| compound | space group | functional | volume [Å³/atom] |
|---|---|---|---|
| HfReS2Te2 | P3m1 | r2SCAN+rVV10 | 23.7 |